Calculations on Mn4SrBaN4 (No. 123) with r2SCAN meta-GGA yield a total magnetic moment per formula unit of 0.00 μB.
With r2SCAN meta-GGA, we obtain for RuZn3O5 (No. 51) a total magnetic moment per formula unit of 0.00 μB.
Calculations on TiCo (No. 221) with r2SCAN+rVV10 yield a total magnetic moment per formula unit of 0.90 μB.
With r2SCAN meta-GGA, we obtain for RhSrSi2 (No. 63) a total magnetic moment per formula unit of 0.00 μB.
With optB86b-vdW, we obtain for Ga2SeS (No. 150) a total magnetic moment per formula unit of 0.00 μB.
With DFT (PBE), we obtain for Bi2GeO4F2 (I4/mmm) a total magnetic moment per formula unit of 0.00 μB.
Calculations on FeSi64 (No. 215) with r2SCAN meta-GGA yield a total magnetic moment per formula unit of 0.00 μB.
Calculations on AuCaP (No. 194) with r2SCAN meta-GGA yield a total magnetic moment per formula unit of 0.00 μB.
With r2SCAN meta-GGA, we obtain for Ag3BO3 (No. 167) a total magnetic moment per formula unit of 0.00 μB.
Calculations on YScTe2 (R3m) with r2SCAN+rVV10 yield a total magnetic moment per formula unit of 0.00 μB.
Calculations on PbNa4O4 (No. 2) with r2SCAN meta-GGA yield a total magnetic moment per formula unit of 0.00 μB.
Calculations on Pd4Cr2Ge (No. 139) with DFT (PBE) yield a total magnetic moment per formula unit of 0.00 μB.
Calculations on Ga6NiEu (No. 123) with optPBE-vdW (remark: another spin order may be lower) yield a total magnetic moment per formula unit of 6.83 μB.
With r2SCAN+rVV10, we obtain for SnZnAg2TeS3 (No. 8) a total magnetic moment per formula unit of 0.00 μB.
Calculations on Ni8LaBa3SiAs7 (No. 99) with r2SCAN meta-GGA yield a total magnetic moment per formula unit of 0.00 μB.
Calculations on Cu2Ge3O8 (No. 12) with DFT (PBEsol) (remark: not the ground state; doubtful: two programs disagree under PBEsol) yield a total magnetic moment per formula unit of 2.00 μB.
Calculations on CaNaKSiO4 (No. 82) with r2SCAN meta-GGA yield a total magnetic moment per formula unit of 0.00 μB.
Calculations on InScSb2O8 (No. 15) with r2SCAN meta-GGA yield a total magnetic moment per formula unit of 0.00 μB.
Calculations on Mn2CrCl6 (Pnnm) with r2SCAN meta-GGA yield a total magnetic moment per formula unit of 0.00 μB.
With r2SCAN+U+rVV10, we obtain for MnNiK2Cl6 (No. 127) a total magnetic moment per formula unit of 0.00 μB.
Calculations on CaPb6Sn2 (Immm) with r2SCAN meta-GGA yield a total magnetic moment per formula unit of 0.00 μB.
With r2SCAN meta-GGA, we obtain for InFe4Y4 (No. 12) a total magnetic moment per formula unit of 0.00 μB.
Calculations on LiEuPSe4 (Ama2) with r2SCAN0 (remark: in its own antiferromagnetic order) yield a total magnetic moment per formula unit of 0.00 μB.
Calculations on PtIr2RuW (No. 129) with r2SCAN meta-GGA yield a total magnetic moment per formula unit of 0.00 μB.
With HSE06 hybrid DFT, we obtain for Sc6Cr2InS3 (C2/m) (remark: not the ground state) a total magnetic moment per formula unit of 8.21 μB.
Calculations on Zr2N2S (P-3m1) with r2SCAN meta-GGA yield a total magnetic moment per formula unit of 0.00 μB.
Calculations on YAuRu2O6 (Cmcm) with r2SCAN meta-GGA yield a total magnetic moment per formula unit of 0.00 μB.
Calculations on ZnHg3S4 (No. 215) with r2SCAN meta-GGA yield a total magnetic moment per formula unit of 0.00 μB.
With r2SCAN meta-GGA, we obtain for NiWB2 (No. 62) a total magnetic moment per formula unit of 0.00 μB.
With DFT (PBEsol), we obtain for Mn2FeVO6 (P4/mmm) (remark: another spin order may be lower) a total magnetic moment per formula unit of 12.46 μB.
Calculations on Pt6Rh2V (No. 12) with r2SCAN meta-GGA yield a total magnetic moment per formula unit of 1.20 μB.
Calculations on Na2SnSe3 (C2/m) with r2SCAN meta-GGA yield a total magnetic moment per formula unit of 0.00 μB.